Simulation summary

Crystal; Space group; Case; Functional; Strain normal to the (0001) plane [%]
ordered Mg0.25Cd0.75S0.5Se0.5; R3m; +3% biaxial strain in the (0001) plane; hybrid DFT (HSE06); -2.372
Ga6NP5; P3m1; -1% biaxial strain in the (0001) plane; DFT (r2SCAN); 0.456